When Hf4Ta3Mo4Os (P4/mmm) is calculated with DFT (r2SCAN), the unit cell volume is 212.5 Å³ and the number of atoms in the cell is 12.
We ran DFT-PBEsol on CrBO3 (R-3c) and found that its unit cell volume (hexagonal axes) is 256.3 Å³ and its number of formula units Z is 6.